Formula & Space group & Functional & Result \\
\hline
MgNbCu$_4$ & F$\bar{4}$3m, no. 216 & DFT-PBEsol & density of states within about 0.2 eV of the Fermi energy 0.816 states/eV per atom; modulus of rigidity (Hill average) 64.59 GPa; isotropic Young's modulus in the Voigt–Reuss–Hill (VRH) scheme 168.9 GPa; C$_{11}$ 212.7 GPa; C$_{12}$ 112.9 GPa; C$_{44}$ 76.78 GPa \\
PtRuCu2Al6 & P3m1 & DFT (r2SCAN) & density of states within about 0.2 eV of the Fermi energy 0.237 states/eV per atom \\